DFT results

Ba2AgAu4Si3 (P-4m2, #115) by r2SCAN meta-GGA -> B0 84 GPa
Y3HfNi8 (R3m, #160), neutral Y-site vacancy (next to 3 Hf, 12 Ni and 1 Y), 36-site supercell, all Δμ = 0 relative to the elemental phases by WC (remark: doubtful: it includes the strain energy of another functional's geometry) -> energy of formation 1.11 eV
MgZn2N2 (P-3m1, #164), biaxial ε∥ = +1%, (0001) plane by LAK -> calculated Eg 0.97 eV
InGaO3 II, Ga-site vacancy by r2SCAN with HSE06 band edges -> full width at half maximum of the emission band at 300 K for hole capture at charge -1 0.52 eV
Mg2VO3 (Immm, #71) by r2SCAN+U and HSE06 -> ε_inf 3.69, ionic contribution to the dielectric constant 5.62, n 1.92, birefringence Δn 0.100, reflectivity below the band gap 0.099, electronic polarizability volume 6.48 Å³ per formula unit
Ca2LaY (P4mm, #99) by PET-OMat-S (machine-learned potential) -> lowest optical phonon frequency at Γ (imaginary shown as negative) 73.90 cm^-1
ordered Sr0.25Ca0.75Sb2 (Cm, #8) by r2SCAN meta-GGA -> calculated Eg 0.00 eV
MoRu2Ni (P-6m2, #187), at 6 GPa by WC -> V/N 13.0 Å3/atom
Cu2BeSnTe4 (I-4, #82) by HSE06 + SOC -> 300 K thermoelectric power (TEP) without doping -175 μV K⁻¹, 600 K thermoelectric power (TEP) without doping -93 μV K⁻¹, 900 K thermoelectric power (TEP) without doping -45 μV K⁻¹
Sr2CuWO6 (C2/m, #12) by r2SCAN meta-GGA -> energy above the convex hull 27 meV atom⁻¹, density ρ 6.88 g/cm^3, formation energy with SOC -2.498 eV/atom
Ba2Ag4GeSb3 (P-4m2, #115) by r2SCAN+rVV10 -> CIELAB lightness 67, a* 1, color parameter b* -5, CIELAB chroma 5
OsSbSe (P21/c, #14), electrons by r2SCAN + SOC (remark: The undoped crystal's own electrons and holes change the coefficient by 10 μV/K or more up to 10¹⁸ per cm³ at 900 K, and the second set's often at heavier doping and lower temperature too. Those values hang on the gap, and on giving electrons and holes the same relaxation time. r2SCAN usually makes a gap too narrow. HSE06 gives these bands a gap of 1.63 eV) -> 900 K Seebeck coefficient when doped to 1e+18 carriers per cubic centimeter -390 μV K⁻¹, 900 K Seebeck coefficient when doped to 1e+19 carriers per cubic centimeter -605 μV K⁻¹, 900 K Seebeck coefficient when doped to 1e+20 carriers per cubic centimeter -416 μV K⁻¹, 900 K Seebeck coefficient when doped to 1e+21 carriers per cubic centimeter -219 μV K⁻¹
Fe3O4 (I41/amd, #141), substitutional Ir impurity at the Fe site (6-fold site), 1 in every 12 substituted by HISS (remark: doubtful: the cell isn't fully relaxed) -> density of states within about 0.4 eV of the Fermi energy 0.000 states/eV per atom, total magnetic moment per cell 51 μ_B, largest local spin magnetic moment μ_spin 4.270 μ_B
C12H19NOZn (P-1, #2) by r2SCAN+rVV10 -> average partial charge on nitrogen by Bader partitioning -1.34 e, average partial charge on hydrogen by Bader partitioning 0.01 e, average partial charge on zinc by Bader partitioning 1.10 e, average partial charge on carbon by Bader partitioning 0.10 e, average partial charge on oxygen by Bader partitioning -1.23 e
CeNi(BO3)2 (R-3, #148) by r2SCAN+U -> calculated Eg 1.66 eV
I4/mmm Pt2Si(101) on P42/mmc PtS(100) by r2SCAN+rVV10 with HSE06 band edges (remark: this method failed a lab check: a barrier's change between two metals on one substrate) -> Schottky barrier to the conduction band 0.97 eV, Schottky barrier to the valence band 0.60 eV
Cd2B2O5 (P-1), B vacancy, site 2i at 0.32 0.87 0.18 by HSE06 hybrid DFT (remark: further charges may be stable) -> charge-state transition level (-1/-3) referenced to the VBM 3.44 eV, charge-state transition level (-1/-3) under the CBM 0.91 eV
non-crystalline Te34Ge28Se24Sb14 by r2SCAN+rVV10 (remark: a learned potential made the glass; its conductivities tend to be high) -> glass-limit thermal conductivity at 300 K from Cahill's formula 0.27 W m-1 K-1, Cahill-Pohl minimum thermal conductivity at high temperature 0.27 W m-1 K-1, longitudinal sound velocity 2.36 km/s, transverse elastic wave velocity 1.29 km/s
Tc2SbO6 (C2/c, #15) by r2SCAN meta-GGA -> formation energy from the elements -1.57 eV/atom
non-crystalline Al18.18O63.64Zr18.18, substitutional vanadium impurity at the Zr site, site-averaged by HSE06 hybrid DFT (remark: this method missed its lab check; a learned potential made the glass) -> Et − EV, vertical transition +1 → 0 3.23 eV, vertical transition level (+1 → 0), depth below the conduction band minimum 2.04 eV, Et − EV, vertical transition 0 → +1 0.65 eV, vertical transition level (0 → +1), depth below the conduction band minimum 4.62 eV, Et − EV, vertical transition 0 → -1 4.37 eV, vertical transition level (0 → -1), depth below the conduction band minimum 0.90 eV
B3N2P (I-4m2, #119) by DFT-LDA -> GH 266.4 GPa, Hill Young's modulus EH 607.0 GPa, second-order elastic constant C11 636.6 GPa, second-order elastic constant C12 48.11 GPa, second-order elastic constant C13 141.4 GPa
Hf6CuAl2 (P-62m, #189) by r2SCAN meta-GGA -> electric field gradient Vzz at Cu 6.28 ×10²¹ V/m², ηQ(Cu) 0.00, magnitude of CQ(Cu) 33.4 MHz, highest zero-field quadrupole resonance frequency of the Cu nuclei 16.7 MHz, electric field gradient Vzz at Al 3.25 ×10²¹ V/m², ηQ(Al) 0.00
Fr3CoF6 (P-1, #2) by HSE06 hybrid DFT -> calculated lowest direct bandgap 4.23 eV, calculated fundamental gap including spin–orbit effects 4.16 eV
Cr2NiPt6 (Fmmm, #69) by r2SCAN meta-GGA -> ρ × λ (worst axis) 16.5 ×10⁻¹⁶ Ω m²
AgCu2PdF8 (C2/m, #12) by r2SCAN meta-GGA -> density ρ 5.32 g/cm^3
Mn3Se2S2 (P-1, #2) by r2SCAN meta-GGA -> C11 84.2 GPa, C12 41.0 GPa, C13 31.3 GPa, C22 111 GPa, C23 35.8 GPa, C33 76.2 GPa
Na2TlGaPo4 (I-4, #82) by HSE06+D3 (remark: without spin-orbit coupling) -> calculated Eg 0.70 eV
Bi2ZnFeO6 (P4mm, #99) by HSE06 hybrid DFT -> maximum absolute local magnetic moment on Fe (atomic-sphere integration) 3.29 μ_B, maximum absolute local magnetic moment on O (atomic-sphere integration) 0.29 μ_B
SrAs2O6 (P63/mcm, #193), electrons by HSE06 + SOC -> (PF/τ)_max (300 K) 2.8 ×10¹⁰ W/(m K² s), (PF/τ)_max (600 K) 7.8 ×10¹⁰ W/(m K² s), (PF/τ)_max (900 K) 14 ×10¹⁰ W/(m K² s)
Mg4Hf3N7 (R3, #146) by r2SCAN meta-GGA -> formation energy from the elements -1.48 eV/atom
Nb2Se (C2/m, #12) by r2SCAN meta-GGA -> density ρ 7.73 g/cm^3, formation energy with respect to competing phases -20 meV atom⁻¹, crystal binding energy relative to isolated atoms 5.75 eV/atom, DOS(EF) 0.47 per eV per atom
MnHfTaO6 (P42nm, #102) by r2SCAN+U -> energy above the convex hull 39 meV atom⁻¹, density ρ 8.07 g/cm^3, formation energy with SOC -3.067 eV/atom